Calculated properties

Task: estimate the r²SCAN+U result for MnFe3Nb8O24 (P1, no. 1).
Answer: density-of-states mass of conduction electrons 3.9 m₀, conduction band effective density of states N_c at 300 K 1.9e+20 cm^-3, energy distance to the next-lowest conduction band with the same spin orientation 0.00 eV, energy of the opposite-spin conduction band minimum above the CBM 0.11 eV, hole effective mass m_p* 33 m₀ and valence band DOS mass 8.7 m₀

Q: What does r2SCAN give for HgZrTeO6 (P-31c, no. 163)?
A: The density-of-states mass of conduction electrons is 0.36 m₀, the conduction band effective density of states N_c at 300 K is 5.4e+18 cm^-3, the gap to the next-higher conduction band is 1.18 eV, the hole effective mass m_p* is 1.3 m₀, the valence band DOS mass is 2.9 m₀ and the hole effective density of states (Nv) at 300 K is 1.3e+20 cm^-3.

Q: What does r2SCAN give for Na2LiB5P2O14 (P2_1/m, no. 11)?
A: The density-of-states mass of conduction electrons is 0.66 m₀, the conduction band effective density of states N_c at 300 K is 1.3e+19 cm^-3, the gap to the next-higher conduction band is 1.35 eV, the hole effective mass m_p* is 11 m₀, the valence band DOS mass is 8.1 m₀ and the hole effective density of states (Nv) at 300 K is 5.8e+20 cm^-3.

Task: estimate the r²SCAN+U result for Mg2MnAsO6 (P1).
Answer: density-of-states mass of conduction electrons 7.0 m₀, conduction band effective density of states N_c at 300 K 4.7e+20 cm^-3, energy distance to the next-lowest conduction band with the same spin orientation 1.53 eV, hole effective mass m_p* 11 m₀, valence band DOS mass 18 m₀ and hole effective density of states (Nv) at 300 K 1.9e+21 cm^-3

Task: estimate the r²SCAN+rVV10 result for PrAcS3 (Pnma, no. 62).
Answer: density-of-states mass of conduction electrons 0.44 m₀, conduction band effective density of states N_c at 300 K 7.3e+18 cm^-3, gap to the next-higher conduction band 0.48 eV, hole effective mass m_p* 1.1 m₀, valence band DOS mass 2.6 m₀ and hole effective density of states (Nv) at 300 K 1.1e+20 cm^-3

Task: estimate the r2SCAN result for cubic zirconium pyrovanadate (Pa-3, no. 205).
Answer: density-of-states mass of conduction electrons 2.0 m₀, conduction band effective density of states N_c at 300 K 6.9e+19 cm^-3, gap to the next-higher conduction band 0.00 eV, hole effective mass m_p* 6.5 m₀, valence band DOS mass 14 m₀ and hole effective density of states (Nv) at 300 K 1.3e+21 cm^-3

Q: What does r²SCAN+rVV10 give for Ca3P2 (tricalcium diphosphide) (Ia-3, no. 206)?
A: The density-of-states mass of conduction electrons is 1.5 m₀, the conduction band effective density of states N_c at 300 K is 4.5e+19 cm^-3, the gap to the next-higher conduction band is 0.00 eV, the hole effective mass m_p* is 23 m₀, the valence band DOS mass is 21 m₀ and the hole effective density of states (Nv) at 300 K is 2.3e+21 cm^-3.

Task: estimate the r2SCAN result for Rb3Hg2F9 (P-3m1, no. 164).
Answer: density-of-states mass of conduction electrons 2.0 m₀, conduction band effective density of states N_c at 300 K 7.3e+19 cm^-3, energy distance to the next-lowest conduction band with the same spin orientation 0.00 eV, hole effective mass m_p* 2.6 m₀, valence band DOS mass 4.3 m₀ and hole effective density of states (Nv) at 300 K 2.2e+20 cm^-3

Task: estimate the r²SCAN+rVV10 result for Sr5MnS6 (C2/m, no. 12).
Answer: density-of-states mass of conduction electrons 1.1 m₀, conduction band effective density of states N_c at 300 K 2.9e+19 cm^-3, energy distance to the next-lowest conduction band with the same spin orientation 0.43 eV, hole effective mass m_p* 14 m₀, valence band DOS mass 8.3 m₀ and hole effective density of states (Nv) at 300 K 6e+20 cm^-3

Task: estimate the r²SCAN+rVV10 result for C21H30AuF6Sb (R3, no. 146).
Answer: density-of-states mass of conduction electrons 2.4 m₀, conduction band effective density of states N_c at 300 K 9.2e+19 cm^-3, gap to the next-higher conduction band 0.96 eV, hole effective mass m_p* 7.5 m₀, valence band DOS mass 8.9 m₀ and hole effective density of states (Nv) at 300 K 6.6e+20 cm^-3

Q: What does r²SCAN+rVV10 give for LiSrTeI (R-3m, no. 166)?
A: The density-of-states mass of conduction electrons is 1.5 m₀, the conduction band effective density of states N_c at 300 K is 4.7e+19 cm^-3, the gap to the next-higher conduction band is 0.12 eV, the hole effective mass m_p* is 1.5 m₀, the valence band DOS mass is 2.6 m₀ and the hole effective density of states (Nv) at 300 K is 1.1e+20 cm^-3.

Task: estimate the r2SCAN result for CsTc(O2)2NCl (P2_12_12_1, no. 19).
Answer: density-of-states mass of conduction electrons 15 m₀, conduction band effective density of states N_c at 300 K 1.5e+21 cm^-3, gap to the next-higher conduction band 0.00 eV, hole effective mass m_p* 38 m₀, valence band DOS mass 22 m₀ and hole effective density of states (Nv) at 300 K 2.6e+21 cm^-3

Q: What does r2SCAN give for TlHgGaF6 (P312)?
A: The density-of-states mass of conduction electrons is 0.75 m₀, the conduction band effective density of states N_c at 300 K is 1.6e+19 cm^-3, the gap to the next-higher conduction band is 3.82 eV, the hole effective mass m_p* is 1.6 m₀, the valence band DOS mass is 2.4 m₀ and the hole effective density of states (Nv) at 300 K is 9.3e+19 cm^-3.

Task: estimate the r²SCAN+rVV10 result for CsRb2Au3P2 (R-3m).
Answer: density-of-states mass of conduction electrons 0.92 m₀, conduction band effective density of states N_c at 300 K 2.2e+19 cm^-3, gap to the next-higher conduction band 0.23 eV, hole effective mass m_p* 0.78 m₀, valence band DOS mass 2.1 m₀ and hole effective density of states (Nv) at 300 K 7.9e+19 cm^-3

Q: What does r2SCAN give for CaRhTeO6 (P312, no. 149)?
A: The density-of-states mass of conduction electrons is 7.9 m₀, the conduction band effective density of states N_c at 300 K is 5.6e+20 cm^-3, the energy distance to the next-lowest conduction band with the same spin orientation is 2.29 eV, the energy of the opposite-spin conduction band minimum above the CBM is 2.12 eV, the hole effective mass m_p* is 2.5 m₀ and the valence band DOS mass is 1.6 m₀.

Q: What does r2SCAN give for NaAg2AlF6 (R-3, no. 148)?
A: The density-of-states mass of conduction electrons is 0.52 m₀, the conduction band effective density of states N_c at 300 K is 9.5e+18 cm^-3, the gap to the next-higher conduction band is 3.38 eV, the hole effective mass m_p* is 9.5 m₀, the valence band DOS mass is 26 m₀ and the hole effective density of states (Nv) at 300 K is 3.4e+21 cm^-3.

Q: What does r2SCAN give for orthorhombic zinc tin nitride (Pna2_1, no. 33)?
A: The density-of-states mass of conduction electrons is 0.076 m₀, the conduction band effective density of states N_c at 300 K is 5.2e+17 cm^-3, the gap to the next-higher conduction band is 2.64 eV, the hole effective mass m_p* is 1.4 m₀, the valence band DOS mass is 1.6 m₀ and the hole effective density of states (Nv) at 300 K is 5.3e+19 cm^-3.

Task: estimate the r2SCAN result for Cs2Mo5O16 (C2/c).
Answer: density-of-states mass of conduction electrons 7.7 m₀, conduction band effective density of states N_c at 300 K 5.4e+20 cm^-3, gap to the next-higher conduction band 0.00 eV, hole effective mass m_p* 5.8 m₀, valence band DOS mass 9.6 m₀ and hole effective density of states (Nv) at 300 K 7.5e+20 cm^-3

Q: What does r²SCAN+rVV10 give for MgSe (R-3m)?
A: The density-of-states mass of conduction electrons is 0.26 m₀, the conduction band effective density of states N_c at 300 K is 3.4e+18 cm^-3, the gap to the next-higher conduction band is 1.34 eV, the hole effective mass m_p* is 1.0 m₀, the valence band DOS mass is 4.7 m₀ and the hole effective density of states (Nv) at 300 K is 2.6e+20 cm^-3.

Q: What does r2SCAN give for BaAu2F8 (I-4, no. 82)?
A: The density-of-states mass of conduction electrons is 14 m₀, the conduction band effective density of states N_c at 300 K is 1.3e+21 cm^-3, the gap to the next-higher conduction band is 0.01 eV, the hole effective mass m_p* is 38 m₀, the valence band DOS mass is 21 m₀ and the hole effective density of states (Nv) at 300 K is 2.4e+21 cm^-3.

Task: estimate the r²SCAN+rVV10 result for MgInGaTe4 (I-4, no. 82).
Answer: density-of-states mass of conduction electrons 0.54 m₀, conduction band effective density of states N_c at 300 K 9.8e+18 cm^-3, gap to the next-higher conduction band 0.08 eV, hole effective mass m_p* 0.70 m₀, valence band DOS mass 2.2 m₀ and hole effective density of states (Nv) at 300 K 8e+19 cm^-3

Task: estimate the r²SCAN+U result for Ag2MnF6 (P-3, no. 147).
Answer: density-of-states mass of conduction electrons 2.4 m₀, conduction band effective density of states N_c at 300 K 9.1e+19 cm^-3, energy distance to the next-lowest conduction band with the same spin orientation 0.15 eV, energy of the opposite-spin conduction band minimum above the CBM 1.21 eV, hole effective mass m_p* 12 m₀ and valence band DOS mass 11 m₀

Q: What does r²SCAN+rVV10 give for YAgSe2 (R-3m)?
A: The density-of-states mass of conduction electrons is 0.48 m₀, the conduction band effective density of states N_c at 300 K is 8.4e+18 cm^-3, the gap to the next-higher conduction band is 1.20 eV, the hole effective mass m_p* is 0.59 m₀, the valence band DOS mass is 0.93 m₀ and the hole effective density of states (Nv) at 300 K is 2.3e+19 cm^-3.

Task: estimate the r2SCAN result for CaSO4 (anhydrous calcium sulfate) (I4_1/a, no. 88).
Answer: density-of-states mass of conduction electrons 3.5 m₀, conduction band effective density of states N_c at 300 K 1.7e+20 cm^-3, gap to the next-higher conduction band 0.36 eV, hole effective mass m_p* 5.9 m₀, valence band DOS mass 13 m₀ and hole effective density of states (Nv) at 300 K 1.2e+21 cm^-3